LiInS (space group Cmcm) was studied in HISS, where its unit cell volume equals 266.5 Å³ and its number of formula units Z equals 4.
Within r2SCAN meta-GGA, Sr26Zn12HfO40 (space group No. 8) is found to have a conventional cell volume (158 atoms) of 2378 Å³ and a volume per atom of 15.05 Å³.
Within GGA-PBEsol, Co5B2 (space group No. 65) is found to have a cell volume V (Z = 2) of 123.0 Å³ and a volume per atom of 8.783 Å³.
Fe4MnPdPt4Ni2 (space group No. 99) was studied in GGA-PBEsol, where its volume of the unit cell equals 155.8 Å³ and its number of atoms in the cell equals 12.